First-principles data

crystal, space group, system, functional, shear modulus [GPa], Young's modulus [GPa]
anti-NiAs-type CrH, -, -, DFT-PBE, 160, 395
YCoTe, F-43m, -, r²SCAN+rVV10, 60, 153
rhombohedral SmRh3, "R-3m, #166", -, DFT-PBE, 53, 143
RhSe, P63/mmc, -, DFT-r2SCAN, 29, 83
PdAuPb, Pnma, -, DFT-r2SCAN, 24, 66
tetragonal Ti2BeGe2, "P4/mbm, #127", -, DFT-r2SCAN, 48, 129
hexagonal LiYGe, "P-62m, #189", -, DFT-PBE, 47, 112
tetragonal Y4In2O, "I4/mmm, #139", -, DFT-r2SCAN, 44.4, 110
guyanaite (CrO(OH)), "Pmn21, #31", -, r²SCAN+U, 115, 286
Tl3AsS3, R3m, -, r²SCAN+rVV10, 10, 26
rhombohedral AgSbTe2, -, -, r²SCAN+rVV10, 21, 56
orthorhombic Ag2HgSnS4, "Pmn21, #31", -, r²SCAN+rVV10, 12, 34
orthorhombic Rb5Au4S8Cl, "Pmmm, #47", -, DFT-r2SCAN, 11, 29
trigonal Li2Ir, "P-3m1, #164", -, DFT-r2SCAN, 26, 71
trigonal CrMnFe2, "P-3m1, #164", spin polarization neglected, DFT-PBE, 125, 327
orthorhombic NbPtB, "Cmcm, #63", -, DFT-r2SCAN, 134, 346